DFT results

r2SCAN+rVV10 gives LaNiI in P-3m1 a cell volume of 176.1 Å³ and a number of formula units Z of 2.
rVV10 predicts that SrPb2I2Br4 in Pm has a cell volume (18 atoms) of 691.4 Å³.
DFT (PBEsol) gives rhombohedral Sn6PAs3 in R-3m a cell volume (hexagonal axes) of 880.4 Å³ and a number of formula units Z of 3.
SevenNet-0 (machine-learned potential) predicts that PbSrTi2O6 in P4/mmm has a cell volume of 123.8 Å³, a number of atoms in the cell of 10 and a volume per atom of 12.38 Å³.